DFT results

We ran r²SCAN+rVV10 on AgScTe2 (R3m, rhombohedral) and found that its average Bader volume per Ag atom is 24.7 Å3, its average Bader volume per Sc atom is 11.8 Å3 and its average Bader volume per Te atom is 39.2 Å3. We ran r2SCAN meta-GGA on Y3AuAl3Sn2 (P-62m) and found that its average Bader volume per Y atom is 16.8 Å3, its average Bader volume per Au atom is 33.5 Å3, its average Bader volume per Al atom is 15.7 Å3 and its average Bader volume per Sn atom is 35.5 Å3.